Computed values

| crystal | space group | theory | result |
|---|---|---|---|
| Al9 Co2 Sr1 | P6/mmm | r²SCAN | unit cell volume (12 atoms) 208.1 Å³ |
| Tl2GeS3 | P-1 | r²SCAN | unit cell volume (12 atoms) 333.6 Å³ |
| Ge4 La4 Pt3 | C2/m | r²SCAN | unit cell volume 502.9 Å³; number of atoms in the cell 22 |
| C1 Ge2 Si2 | R3m | PBEsol | unit cell volume (hexagonal axes, Z = 6) 507.2 Å³; volume per atom 16.91 Å³ |